First-principles data

Q: What does r2SCAN+rVV10 give for Si$_4$B$_2$O$_{11}$ in C2/m?
A: The magnetic moment is 0.00 μB/formula unit.

Q: What does r²SCAN give for Ca$_6$Cu$_{23}$ in Fm$\bar{3}$m?
A: The magnetic moment is 0.00 μB/formula unit.

Q: What does r²SCAN give for Zr4W3Re5 in R-3m?
A: The magnetic moment is 0.00 μB/formula unit.

Q: What does PBEsol give for Sr2MnFeO6 in P4/mmm (remark: other calculations of this phase find no net moment)?
A: The magnetic moment is 6.65 μB/formula unit.

Q: What does r²SCAN give for FeCoB$_8$ in P$\bar{4}$m2?
A: The magnetic moment is 0.68 μB/formula unit.

Q: What does r²SCAN give for NaLuO$_2$ in P6$_3$/mmc?
A: The magnetic moment is 0.00 μB/formula unit.

Task: estimate the LDA result for TiCo2Mn in Fm-3m.
Answer: magnetic moment 4.70 μB/formula unit

Task: estimate the HSE06 result for La$_2$O$_2$(O$_2$) in C2/m.
Answer: magnetic moment 0.00 μB/formula unit

Task: estimate the r²SCAN result for InAlTeO$_6$ in P312.
Answer: magnetic moment 0.00 μB/formula unit

Task: estimate the r2SCAN+U result for GaMoO$_4$ in I4$_1$md.
Answer: magnetic moment 0.00 μB/formula unit

Q: What does r²SCAN give for Ca2NpTaN5 in Cmc21?
A: The magnetic moment is 0.00 μB/formula unit.

Q: What does r2SCAN+U give for FrVOF$_3$ in Pbam?
A: The magnetic moment is 0.00 μB/formula unit.

Task: estimate the HSE06+D3 result for EuRu$_4$Sb$_{12}$ in Im$\bar{3}$.
Answer: magnetic moment 6.98 μB/formula unit

Task: estimate the r²SCAN result for NaAgAl2Se4 in I-4.
Answer: magnetic moment 0.00 μB/formula unit

Q: What does PBEsol give for TiCo$_6$Al$_6$ in Immm (remark: another spin order may be lower)?
A: The magnetic moment is 2.75 μB/formula unit.

Task: estimate the PBE result for SrYGa2 in Pmmn.
Answer: magnetic moment 0.00 μB/formula unit

Q: What does r²SCAN give for W$_{24}$Mo$_3$TcGeAs in P4mm?
A: The magnetic moment is 0.00 μB/formula unit.

Q: What does r²SCAN give for LiBTeO$_5$ in P2$_1$/c?
A: The magnetic moment is 0.00 μB/formula unit.

Q: What does r²SCAN give for Ba$_3$SnSiS$_7$ in P6$_3$?
A: The magnetic moment is 0.00 μB/formula unit.

Task: estimate the r2SCAN+rVV10 result for CsCu$_2$ScBr$_6$ in P1.
Answer: magnetic moment 0.00 μB/formula unit

Q: What does r²SCAN give for NiAgCu$_3$ in Cm?
A: The magnetic moment is 0.42 μB/formula unit.

Q: What does HSE06 give for MgEr$_2$ in I4/mmm (remark: another spin order may be lower)?
A: The magnetic moment is 5.12 μB/formula unit.

Task: estimate the optPBE-vdW result for Hf$_2$MnAu$_9$ in P4/mmm (remark: another spin order may be lower).
Answer: magnetic moment 4.61 μB/formula unit

Task: estimate the r2SCAN+rVV10 result for GaTaO4 in Pnc2.
Answer: magnetic moment 0.00 μB/formula unit